Task: estimate the r2SCAN result for β-niobium hemicarbide [No. 162].
Answer: volume of the conventional unit cell 126.4 Å³ and number of formula units Z 3